[r2SCAN+rVV10] γ-KNO3(11-20) with a hexagonal LiO(0001) overlayer: work of separation = 0.577 J/m², shortest distance across = 1.95 Å, interface dipole = -0.802 eV
[r²SCAN] Na3SbO4 [P2/c], at 600 K: lattice thermal conductivity within one 100 nm grain (a) = 1.6 W/(m K), lattice thermal conductivity within one 100 nm grain (b) = 1.3 W/(m K), lattice thermal conductivity within one 100 nm grain (c) = 1.9 W/(m K)
[r²SCAN] B6Ti4V [Cmmm]: states at the Fermi level per eV per atom of its element (Ti 3d) = 0.86, states at the Fermi level per eV per atom of its element (V 3d) = 1.21, states at the Fermi level per eV per atom of its element (B 2p) = 0.078
[PBE0] monoclinic hafnium oxide [P2_1/c], Li_i (remark: some electrons of Li_i(-1) may be the host's own): transition level above valence band (+1/-1) = 5.82 eV
[r²SCAN] Al2Co3Sn2 [Immm], (114) surface plane: surface energy = 1.3 J/m2
[r2SCAN+U] La2MnO6Sn [R-3]: Neel temperature = 6.0 K, mean field temperature = 16 K, Curie Weiss temperature = -45 K, magnon bandwidth = 3.2 meV, fastest magnon speed = 2.0 km/s
[r²SCAN] MoSi2-type Ti2Zn: rms displacement at 298 K (Ti, c) = 0.083 Å, rms displacement at 298 K (Ti, perpendicular to c) = 0.080 Å, rms displacement at 298 K (Zn, c) = 0.097 Å, rms displacement at 298 K (Zn, perpendicular to c) = 0.097 Å
[HSE] AgGaSeTe [Cc]: theoretical band gap = 1.3 eV